First-principles data

With r2SCAN, we obtain for KHo(CO3)2 [C2/c] a Fröhlich coupling constant α for electrons of 4.80, a polaron binding energy E_pol (electron) of 263 meV, a m*_pol (electron) of 4.7 m0, a hole polaron coupling constant (Froehlich alpha) of 8.22 and an average longitudinal optical (LO) phonon energy of 52 meV.
Calculations on Cd2ZnTe2Se [Cmc2_1] with r²SCAN+rVV10 and r²SCAN yield a Fröhlich coupling constant α for electrons of 0.327, a polaron binding energy E_pol (electron) of 7.5 meV, a m*_pol (electron) of 0.11 m0, a hole polaron coupling constant (Froehlich alpha) of 0.727, a hole polaron stabilization energy of 17 meV and an average longitudinal optical (LO) phonon energy of 23 meV.
With r2SCAN, we obtain for KSmP2S6 [P2_1] a Fröhlich coupling constant α for electrons of 3.31, a polaron binding energy E_pol (electron) of 90 meV, a m*_pol (electron) of 4.8 m0 and an average longitudinal optical (LO) phonon energy of 26 meV.
Calculations on BiSnBS4 [P21] with r²SCAN+rVV10 and r²SCAN yield a Fröhlich coupling constant α for electrons of 1.67, a polaron binding energy E_pol (electron) of 34 meV, a m*_pol (electron) of 0.69 m0, a hole polaron coupling constant (Froehlich alpha) of 3.13, a hole polaron stabilization energy of 66 meV and an average longitudinal optical (LO) phonon energy of 20 meV.
With r²SCAN+rVV10 and r²SCAN, we obtain for CaAs2S4 [P1] a Fröhlich coupling constant α for electrons of 1.37, a polaron binding energy E_pol (electron) of 36 meV, a m*_pol (electron) of 0.44 m0 and an average longitudinal optical (LO) phonon energy of 26 meV.
With r²SCAN+rVV10 and r²SCAN, we obtain for MgSb2Se4 [C2/m] a Fröhlich coupling constant α for electrons of 0.823, a polaron binding energy E_pol (electron) of 20 meV, a m*_pol (electron) of 0.29 m0, a hole polaron coupling constant (Froehlich alpha) of 1.41, a hole polaron stabilization energy of 35 meV and a hole-polaron mass m_pol of 0.95 m0.
With r2SCAN, we obtain for Sr2Pb [Pnma] a Fröhlich coupling constant α for electrons of 0.238, a polaron binding energy E_pol (electron) of 2.9 meV, a hole polaron coupling constant (Froehlich alpha) of 0.497, a hole polaron stabilization energy of 6.1 meV and an average longitudinal optical (LO) phonon energy of 12 meV.
With r2SCAN, we obtain for Li3LaBi2 [P-3m1] a Fröhlich coupling constant α for electrons of 0.540, a polaron binding energy E_pol (electron) of 12 meV, a m*_pol (electron) of 0.35 m0, a hole polaron coupling constant (Froehlich alpha) of 0.722, a hole polaron stabilization energy of 15 meV and a hole-polaron mass m_pol of 0.47 m0.
With r2SCAN, we obtain for TaO(AsO4) [P4/n] a Fröhlich coupling constant α for electrons of 2.17, a polaron binding energy E_pol (electron) of 176 meV, a m*_pol (electron) of 1.2 m0, a hole polaron coupling constant (Froehlich alpha) of 5.63 and an average longitudinal optical (LO) phonon energy of 79 meV.
With r²SCAN+rVV10 and r²SCAN, we obtain for anorpiment (arsenic(III) sulfide) [P-1] a Fröhlich coupling constant α for electrons of 0.718, a polaron binding energy E_pol (electron) of 25 meV, a m*_pol (electron) of 0.94 m0, a hole polaron coupling constant (Froehlich alpha) of 0.909, a hole polaron stabilization energy of 31 meV and a hole-polaron mass m_pol of 1.6 m0.
With r²SCAN+rVV10 and r²SCAN, we obtain for SbS2 [C2/m] a Fröhlich coupling constant α for electrons of 1.03, a polaron binding energy E_pol (electron) of 22 meV, a m*_pol (electron) of 0.41 m0, a hole polaron coupling constant (Froehlich alpha) of 1.34, a hole polaron stabilization energy of 28 meV and a hole-polaron mass m_pol of 0.68 m0.
With r2SCAN, we obtain for B8O [Cm] a Fröhlich coupling constant α for electrons of 0.160, a polaron binding energy E_pol (electron) of 18 meV, a m*_pol (electron) of 1.0 m0, a hole polaron coupling constant (Froehlich alpha) of 0.124, a hole polaron stabilization energy of 14 meV and a hole-polaron mass m_pol of 0.58 m0.